Calculated properties

compound, space group, method, remark, result
NaAlGe2O6, P21, DFT-r2SCAN, -, cell volume V 339.4 Å³; number of atoms in the cell 20
O5V2, No. 135, DFT-r2SCAN, -, conventional cell volume (Z = 8) 822.1 Å³
Pd2Se6Te, No. 162, DFT-r2SCAN, doubtful: it relaxed to a cell whose proportions differ from the given one's by over 8%, cell volume V (Z = 1) 198.2 Å³
Si3C2, R3m, GFN1-xTB (tight binding), -, "cell volume V (hexagonal axes, 30 atoms) 392.8 Å³"
MgNi8, No. 139, DFT-r2SCAN, -, unit cell volume (Z = 2) 199.0 Å³; volume per atom 11.06 Å³
Ca2N2Pd, No. 139, SevenNet-l3i5 (machine-learned potential), -, conventional cell volume (10 atoms) 162.2 Å³
Ba8In, No. 139, DFT-r2SCAN, -, unit cell volume (18 atoms) 1063 Å³
Ca2FeN2, No. 12, DFT-r2SCAN, not the ground state, cell volume V (Z = 4) 304.0 Å³
AgInSn2, P4/mmm, MACE-MPA-0 (machine-learned potential), -, volume of the unit cell (Z = 1) 101.2 Å³
AuGaTe2, No. 72, DFT-r2SCAN, -, cell volume 488.0 Å³; number of formula units Z 4; volume per atom 30.50 Å³
Na, No. 229, AM05, -, cell volume V 74.74 Å³; number of atoms in the cell 2; volume per atom 37.37 Å³
AgCu2Ge, No. 6, DFT-PBE, -, unit cell volume (8 atoms) 117.9 Å³; volume per atom 14.74 Å³
Br6MnNa2Sn, No. 146, DFT-r2SCAN, -, "conventional cell volume (hexagonal axes, 30 atoms) 895.7 Å³"
Al2AsIn2N3, No. 6, OFR2, -, conventional cell volume 123.2 Å³; number of atoms in the cell 8; volume per atom 15.40 Å³
Co3MoRu3Ti, No. 115, MACE-MPA-0 (machine-learned potential), -, cell volume V 105.2 Å³; number of atoms in the cell 8; volume per atom 13.15 Å³
PRb3Se4, No. 217, r2SCAN+rVV10, -, cell volume (Z = 2) 536.5 Å³; volume per atom 33.53 Å³
In3Mg3Pd2Ru, No. 189, PET-OMat-S (machine-learned potential), -, unit cell volume (9 atoms) 171.2 Å³; volume per atom 19.02 Å³
Cd2Hf2Pt3, No. 8, DFT-r2SCAN, -, unit-cell volume (14 atoms) 266.9 Å³
BrCl7Mo2O2, No. 1, SevenNet-0+D3(BJ) (machine-learned potential), -, unit cell volume 270.1 Å³; number of formula units Z 1
Al3AsNP, No. 156, DFT-PBEsol, -, unit cell volume 105.1 Å³; number of formula units Z 1
CaS3, No. 41, DFT-PBEsol, -, unit cell volume 340.3 Å³; number of atoms in the cell 16
FeMnPt2, No. 65, DFT-r2SCAN, -, volume of the unit cell (8 atoms) 114.4 Å³; volume per atom 14.30 Å³
Cu3In, No. 194, DFT-r2SCAN, -, cell volume V (Z = 2) 110.7 Å³; volume per atom 13.84 Å³
C2ScTa, No. 166, DFT-PBEsol, -, cell volume (hexagonal axes) 137.6 Å³; number of formula units Z 3
Al2As3B, No. 119, DFT-HSE06, -, cell volume 235.0 Å³; number of atoms in the cell 12
Ir3Si2, No. 62, DFT-r2SCAN, -, cell volume (20 atoms) 294.4 Å³
CaPdO3, P6322, SevenNet-0 (machine-learned potential), -, volume of the conventional unit cell 139.1 Å³; number of atoms in the cell 10; volume per atom 13.91 Å³
PbTe, No. 225, DFT (LDA), -, cell volume V 259.7 Å³; number of atoms in the cell 8; volume per atom 32.47 Å³
EuB6, Pm-3m, DFT-PBE, -, unit cell volume 71.68 Å³; number of atoms in the cell 7; volume per atom 10.24 Å³
Mg2CdZn3Te6, P3m1, DFT-PBEsol, -, volume of the unit cell (Z = 1) 368.8 Å³
Sc2S2Se, R-3m, rVV10, -, unit cell volume (hexagonal axes) 342.3 Å³; number of atoms in the cell 15; volume per atom 22.82 Å³
Ga5InN6, No. 8, GFN1-xTB (tight binding), -, cell volume (Z = 2) 326.0 Å³; volume per atom 13.59 Å³